Calculated properties

We ran DFT (PBE) on CaPdPb [P-62m] and found that its mass per unit volume is 8.16 g/cm^3, its decomposition energy (negative if stable) is -38 meV/atom, its energy of cohesion is 3.47 eV per atom and its Fermi-level density of states is 0.50 per eV per atom.
We ran r2SCAN+rVV10 on EuAgCl4 [I41/a] and found that its mass per unit volume is 4.46 g/cm^3, its decomposition energy (negative if stable) is 29 meV/atom, its energy of cohesion is 3.62 eV per atom and its Fermi-level density of states is 0.52 per eV per atom.
We ran r2SCAN+rVV10 on K3TaO4 [C2/m] and found that its mass per unit volume is 4.74 g/cm^3, its decomposition energy (negative if stable) is 11 meV/atom and its energy of cohesion is 5.29 eV per atom.
When NaAgAu2 [P4/mmm] is calculated with r2SCAN meta-GGA, the mass per unit volume is 12.22 g/cm^3, the energy of cohesion is 2.88 eV per atom and the Fermi-level density of states is 0.263 per eV per atom.
We ran r2SCAN meta-GGA on HfAu2Sn [Fm-3m] and found that its mass per unit volume is 14.59 g/cm^3, its nearest-neighbor distance averaged over all atoms is 2.945 Å, its lattice parameter a is 6.801 Å and its Au-site bond length averaged over the 8 nearest neighbours is 2.945 Å.
When Nd14Ti15O39S12 [Pmm2] is calculated with r2SCAN meta-GGA, the mass per unit volume is 5.09 g/cm^3 and the decomposition energy (negative if stable) is 20 meV/atom.
When NiGe2 [Fm-3m] is calculated with r2SCAN meta-GGA, the mass per unit volume is 7.39 g/cm^3, the decomposition energy (negative if stable) is 63 meV/atom, the energy of cohesion is 4.25 eV per atom and the Fermi-level density of states is 0.34 per eV per atom.
When Rb2Ni3Se4 [P63/mmc] is calculated with DFT (PBE), the mass per unit volume is 4.53 g/cm^3 and the energy of cohesion is 3.57 eV per atom.
We ran r2SCAN meta-GGA on Zr2TcAl3 [P63/mmc] and found that its mass per unit volume is 5.75 g/cm^3, its decomposition energy (negative if stable) is -26 meV/atom, its energy of cohesion is 5.34 eV per atom and its Fermi-level density of states is 0.53 per eV per atom.
We ran r2SCAN meta-GGA on Nd2TiO2N2 [Cmce] (ISPIN = 1) and found that its mass per unit volume is 6.90 g/cm^3.
We ran DFT (PBE) on Li8Ga3 [R-3m] and found that its mass per unit volume is 2.53 g/cm^3, its energy of cohesion is 2.12 eV per atom and its Fermi-level density of states is 0.35 per eV per atom.
We ran r2SCAN meta-GGA on CsLi(N3)(OH) [Pnma] and found that its mass per unit volume is 2.93 g/cm^3 and its energy of cohesion is 3.87 eV per atom.
We ran DFT (PBE) on TlSr2I5 [I4/mcm] and found that its mass per unit volume is 5.13 g/cm^3, its decomposition energy (negative if stable) is 51 meV/atom and its energy of cohesion is 2.89 eV per atom. When TlSr2I5 (P21/c) is measured, the density is 5.3 g/cm³ (single crystal, Eu-doped).
We ran r2SCAN+rVV10 on Cs2LiBiBr6 [Fm-3m] and found that its mass per unit volume is 4.70 g/cm^3, its decomposition energy (negative if stable) is 1 meV/atom and its energy of cohesion is 3.02 eV per atom.
We ran r2SCAN meta-GGA on NbCoB2 [Pnma] and found that its mass per unit volume is 7.59 g/cm^3, its energy of cohesion is 6.49 eV per atom and its Fermi-level density of states is 0.36 per eV per atom.
When Hg3Ge [R-3m] is calculated with DFT (PBE), the mass per unit volume is 8.34 g/cm^3, the decomposition energy (negative if stable) is 134 meV/atom, the energy of cohesion is 0.92 eV per atom and the Fermi-level density of states is 0.39 per eV per atom.